Calculated properties

r2SCAN+rVV10 gives Ba2SnBiSb (Pmmn) an interband ε2 (0.5 eV) of 11, an interband ε2 (0.75 eV) of 14, an interband ε2 (1 eV) of 19, an interband ε2 (1.25 eV) of 26, an interband ε2 (1.5 eV) of 18 and an interband ε2 (2 eV) of 12.
DFT-r2SCAN predicts that Ga3Ag4MgCa2 (P-4m2) has an interband ε2 (0.5 eV) of 84, an interband ε2 (0.75 eV) of 37, an interband ε2 (1 eV) of 24, an interband ε2 (1.25 eV) of 18, an interband ε2 (1.5 eV) of 18 and an interband ε2 (2 eV) of 7.8.
DFT-r2SCAN gives SrYb2(PO4)2·2H2O (C2/m) an interband ε2 (0.5 eV) of 1.4, an interband ε2 (0.75 eV) of 1.8, an interband ε2 (1 eV) of 1.2, an interband ε2 (1.25 eV) of 0.63, an interband ε2 (1.5 eV) of 0.80 and an interband ε2 (2 eV) of 1.2.
DFT-r2SCAN gives ZrNb3C4 (Cmmm) an interband ε2 (3 eV) of 9.9 and an interband ε2 (5 eV) of 12.
DFT-r2SCAN predicts that SrCo2Zn3 (P6/mmm) has an interband ε2 (0.5 eV) of 32, an interband ε2 (0.75 eV) of 43, an interband ε2 (1 eV) of 38, an interband ε2 (1.25 eV) of 43, an interband ε2 (1.5 eV) of 31 and an interband ε2 (2 eV) of 20.
DFT-r2SCAN predicts that PdNi2Mo (Pmmm) has an interband ε2 (3 eV) of 22 and an interband ε2 (5 eV) of 7.2.
DFT-r2SCAN gives hafnium lead carbide MAX phase an interband ε2 (0.5 eV) of 33, an interband ε2 (0.75 eV) of 29, an interband ε2 (1 eV) of 27, an interband ε2 (1.25 eV) of 18, an interband ε2 (1.5 eV) of 15 and an interband ε2 (2 eV) of 15.
DFT-r2SCAN gives Ni12GeSi3 (P4/mmm) an interband ε2 (3 eV) of 9.4 and an interband ε2 (5 eV) of 7.6.
DFT-r2SCAN gives AlInZn2Y4 (R-3m) an interband ε2 (3 eV) of 15 and an interband ε2 (5 eV) of 4.7.
DFT-r2SCAN predicts that Al2Pt2PdLa (P-3m1) has an interband ε2 (0.5 eV) of 61, an interband ε2 (0.75 eV) of 40, an interband ε2 (1 eV) of 37, an interband ε2 (1.25 eV) of 28, an interband ε2 (1.5 eV) of 25 and an interband ε2 (2 eV) of 20.
DFT-r2SCAN predicts that W5RuPt4 (P4/mmm) has an interband ε2 (3 eV) of 22 and an interband ε2 (5 eV) of 14.
DFT-r2SCAN predicts that Zr4GaN3 (P6_3/mmc) has an interband ε2 (3 eV) of 8.2 and an interband ε2 (5 eV) of 6.0.